DFT results

CoRu3Si8 [Pm-3m]
functional: DFT (PBEsol)
volume of the unit cell (Z = 1): 170.8 Å³

Pb3TiO6 [R3]
functional: rev-vdW-DF2
unit cell volume (hexagonal axes): 418.2 Å³
number of atoms in the cell: 30

CaPdAgSn2 [I-4m2]
functional: DFT (PBEsol)
cell volume V: 230.6 Å³
number of formula units Z: 2

MgAl [P4/mmm]
functional: DFT (r2SCAN)
volume of the unit cell (2 atoms): 37.72 Å³

SnSi7Ge8 [P-4m2]
functional: DFT (PBE)
cell volume V: 367.1 Å³
number of formula units Z: 1
volume per atom: 22.95 Å³

Sr2NiSi [R3m]
functional: DFT (r2SCAN)
cell volume (hexagonal axes): 366.6 Å³
number of atoms in the cell: 12

Pd3Ag [I4/mmm]
functional: hybrid DFT (HSE06)
unit cell volume: 124.6 Å³
number of atoms in the cell: 8

W2MoB2 [P4/mbm]
functional: DFT (PBEsol)
unit cell volume (Z = 2): 112.9 Å³

La12Mn3Al4Se28 [P1]
functional: DFT (r2SCAN)
unit-cell volume (Z = 1): 1246 Å³
volume per atom: 26.51 Å³

Mo2Cu [P-3m1]
functional: MACE-MPA-0 (machine-learned potential)
unit cell volume (12 atoms): 179.0 Å³

Ca2RhPd3As4 [P-4m2]
functional: DFT (r2SCAN)
unit-cell volume (Z = 1): 188.1 Å³
volume per atom: 18.81 Å³

Li2GeO3 [Cmc21]
functional: hybrid DFT (HSE06)
volume of the conventional unit cell: 255.1 Å³
number of atoms in the cell: 24
volume per atom: 10.63 Å³

La2Mo2C3 [C2/m]
functional: DFT (PBEsol)
cell volume (Z = 2): 224.0 Å³

Cs2LiYAt6 [Fm-3m]
functional: r2SCAN+rVV10
unit cell volume (40 atoms): 1812 Å³

TiMoC [P3m1]
functional: DFT (PBEsol)
volume of the conventional unit cell (3 atoms): 36.92 Å³

2H-WSSe [P63mc]
functional: PBE+D3(BJ)
cell volume V (Z = 2): 111.4 Å³

FrNa2P [Pmmn]
functional: DFT (r2SCAN)
cell volume V: 261.4 Å³
number of formula units Z: 2

W2MoS6O3 [Cmmm]
functional: DFT (PBEsol)
volume of the conventional unit cell (Z = 2): 542.0 Å³

Co4LiZnGe2 [P4/mmm]
functional: DFT (PBEsol)
unit-cell volume: 89.32 Å³
number of atoms in the cell: 8

Hf8Al3Ge [P422]
functional: DFT (PBEsol)
unit-cell volume (12 atoms): 233.7 Å³
volume per atom: 19.47 Å³

In4ZrSe6 [P-3m1]
functional: r2SCAN+rVV10
unit cell volume: 312.0 Å³
number of atoms in the cell: 11

K2CaCeO4 [P2/m]
functional: DFT (r2SCAN)
unit-cell volume (8 atoms): 132.4 Å³

α-tin monoxide
functional: rev-vdW-DF2
unit-cell volume (4 atoms): 77.22 Å³

Ti4AlC2N3 [R3m]
functional: DFT (PBEsol)
volume of the conventional unit cell (hexagonal axes, 30 atoms): 281.6 Å³
volume per atom: 9.386 Å³

InGaPAs [R3m]
functional: hybrid DFT (HSE06)
volume of the conventional unit cell (hexagonal axes): 583.8 Å³
number of formula units Z: 6
volume per atom: 24.33 Å³

TaCuZn2 [P4mm]
functional: vdW-DF2
cell volume V: 64.64 Å³
number of formula units Z: 1

Mg3Pd3Zn2 [Immm]
functional: DFT (r2SCAN)
unit-cell volume: 245.6 Å³
number of atoms in the cell: 16
volume per atom: 15.35 Å³

Sr2Pt4ZnSi3 [P-4m2]
functional: DFT (r2SCAN)
cell volume (Z = 1): 185.7 Å³
volume per atom: 18.57 Å³

Cd3ZnSeTe3 [Pmm2]
functional: DFT (PBEsol)
unit cell volume: 247.8 Å³
number of atoms in the cell: 8
volume per atom: 30.97 Å³

Hf4Ni4Ga2SbAs [I-42m]
functional: DFT (r2SCAN)
volume of the conventional unit cell (24 atoms): 409.9 Å³
volume per atom: 17.08 Å³

Pd5SnP [P4/mmm]
functional: DFT (PBEsol)
unit cell volume: 107.0 Å³
number of formula units Z: 1

Sm2Cr15Ga2C3 [R-3m]
functional: DFT (PBE)
unit cell volume (hexagonal axes, 66 atoms): 845.5 Å³